LaCoO3 (P21/m) by r2SCAN+U → unit cell volume (20 atoms) 230.2 Å³, volume per atom 11.51 Å³
cadmium selenide (CdSe) (#136) by r2SCAN → unit cell volume 242.6 Å³, number of formula units Z 4
α-copper metavanadate by r2SCAN+U+rVV10 → unit cell volume (Z = 1) 96.39 Å³
Sb4GaP3As2 (#8) by PBEsol → unit cell volume (Z = 2) 446.9 Å³
iridium (Ir) by PBE → unit cell volume (4 atoms) 58.09 Å³
Li3TlGa2O6 (Cmc21) by r2SCAN+rVV10 → unit cell volume 537.1 Å³, number of formula units Z 4
BaMgGe (P4/nmm) by r2SCAN → unit cell volume (6 atoms) 172.4 Å³
rubidium sodium arsenide (Rb2NaAs) (#194) by MACE-MPA-0 (machine-learned potential) → unit cell volume 298.3 Å³, number of atoms in the cell 8
monoclinic rubidium molybdate by PBE → unit cell volume (28 atoms) 598.9 Å³
Ba-Ni-In compound Ba2Ni2In (#166) by r2SCAN → unit cell volume (hexagonal axes, 15 atoms) 500.7 Å³
YTiO2S (#123) by MACE-MPA-0 (machine-learned potential) → unit cell volume 73.23 Å³, number of atoms in the cell 5
V-W-Mo compound V2WMo2 (#166) by r2SCAN → unit cell volume (hexagonal axes, 15 atoms) 219.8 Å³
Ge7C (P-43m) by GFN1-xTB (tight binding) → unit cell volume (8 atoms) 170.1 Å³
In3BP3As (Amm2) by r2SCAN → unit cell volume 360.4 Å³, number of formula units Z 2, volume per atom 22.53 Å³
Sb2SSe2 (#12) by MACE-MPA-0+D3(BJ) (machine-learned potential) (remark: doubtful: it relaxed to a cell whose proportions differ from the given one's by over 8%) → unit cell volume 544.9 Å³, number of atoms in the cell 20
half-Heusler ScPdSb (F-43m) by vdW-DF-C09 → unit cell volume (12 atoms) 252.5 Å³
delta-yttrium dihydride by vdW-DF2 → unit cell volume 147.4 Å³, number of atoms in the cell 12
Pd-Ag-Cu-In compound PdAg2CuIn2 (#156) by SOGGA → unit cell volume (Z = 1) 99.51 Å³
tin carbide (Sn9C) (#160) by PBEsol → unit cell volume (hexagonal axes, 30 atoms) 932.0 Å³, volume per atom 31.07 Å³
SrZrF6 (Fm-3m) by PBEsol (remark: doubtful) → unit cell volume (Z = 4) 688.0 Å³
MgO (F-43m) by PET-MAD-S 1.6 (machine-learned potential) → unit cell volume (Z = 4) 95.23 Å³
HgCd2Se2S (#36) by HSE06 → unit cell volume 670.8 Å³, number of formula units Z 4
cesium strontium hydride (CsSrH3) (#221) by PBEsol → unit cell volume (5 atoms) 110.4 Å³
La-Y-Os-Pb compound La4Y2OsPb2 (#71) by r2SCAN → unit cell volume (36 atoms) 1136 Å³
C12H4Cl4Se2S4 (#2) by r2SCAN+rVV10 → unit cell volume 405.6 Å³, number of formula units Z 1
tantalum molybdenum sulfide (TaMoS4) (#59) by r2SCAN+rVV10 → unit cell volume (Z = 2) 226.1 Å³, volume per atom 18.84 Å³
Ti6ZnSn (P4/mmm) by PBEsol → unit cell volume 131.1 Å³, number of atoms in the cell 8
Y4Te3SeS3 (#5) by LDA → unit cell volume (22 atoms) 579.0 Å³
Nd10OSe14 (#142) by revPBE → unit cell volume (Z = 8) 5292 Å³, volume per atom 26.46 Å³
titanium nickel germanide (TiNi5Ge) (#71) by r2SCAN → unit cell volume (56 atoms) 637.3 Å³
barium hexafluorostannate (BaSnF6) (#67) by r2SCAN → unit cell volume 470.5 Å³, number of atoms in the cell 32
yttrium scandium aluminum sulfide (Y2ScAlS6) (#146) by r2SCAN → unit cell volume (hexagonal axes) 655.2 Å³, number of formula units Z 3, volume per atom 21.84 Å³